Computed values

Br3 Ce1 Cl1 (C2/m) was studied in r2SCAN+rVV10, where its hole mass (along b) equals 1.8 m_e, its hole mass (at 8° from [10−1]) equals 2.4 m_e and its hole mass (at 17° from [101]) equals 5.4 m_e.
Within r2SCAN, LaNiSi3 (I4mm) is found to have an elastic constant (C11) of 191 GPa, an elastic constant (C12) of 74.0 GPa, an elastic constant (C13) of 73.0 GPa, an elastic constant (C33) of 211 GPa, an elastic constant (C44) of 84.9 GPa and an elastic constant (C66) of 74.0 GPa.
As1 Pt3 Sr1 (P4mm) was studied in r2SCAN, where its states at the Fermi level per eV per atom of its element (Sr 4d) equals 0.32, its states at the Fermi level per eV per atom of its element (Pt 5d) equals 0.51, its states at the Fermi level per eV per atom of its element (As 4s) equals 0.065 and its states at the Fermi level per eV per atom of its element (As 4p) equals 0.54.
Within SevenNet-0 (machine-learned potential), Ba1 Br2 O6 (C2/c) (remark: doubtful: it relaxed to a cell whose proportions differ from the given one's by over 8%) is found to have a shear modulus (Hill average) of 11.19 GPa, a Young's modulus (Hill average) of 29.20 GPa, a Poisson's ratio (Hill average) of 0.304, a longitudinal speed of sound in a polycrystal of 3.291 km/s, a transverse speed of sound in a polycrystal of 1.745 km/s and an elastic Debye temperature of 214.9 K.